compound, space group, system, theory, result
stannite Cu2HgSnSe4, I-42m, -, r2SCAN, Fermi-level density of states 0.008 per eV per atom
ScNd2Si2, P4/mbm, (111) slab, r2SCAN, vacuum work function 3.66 eV
SrGd2Co2O7, P21, -, r2SCAN+U, largest sphere-integrated spin magnetisation 6.85 μ_B; mean spin-splitting energy over the uppermost 1 eV of the occupied bands 0.034 eV; mean spin-splitting energy over the first 1 eV of the unoccupied bands 0.010 eV
Sc4GeS3, Cmmm, -, r2SCAN, K_0 96 GPa
Zn2SrBaF8, I-4, electrons, HSE06 + SOC, absolute Seebeck coefficient S(T = 300 K) at doping level N = 1e+18 cm⁻³ -418 uV/K; absolute Seebeck coefficient S(T = 300 K) at doping level N = 1e+19 cm⁻³ -226 uV/K; absolute Seebeck coefficient S(T = 300 K) at doping level N = 1e+20 cm⁻³ -75 uV/K
SnPtS, Pca21, "Sn 3d core level, reference: white tin, in space group 141", r2SCAN, binding energy E_B (E_VBM = 0) 484.88 eV; XPS binding energy shift -0.02 eV; core-level binding energy shift due to initial-state effects -0.58 eV; final-state part of the XPS binding energy shift 0.56 eV
FeCaC, P4/nmm, -, r2SCAN+rVV10, formation energy from the elements 0.00 eV atom⁻¹
Ag2GeSe2S, Cmc21, "(110) slab, SeS-terminated, with Ge beneath, from the bulk band edges", HSE06, surface EA 4.86 eV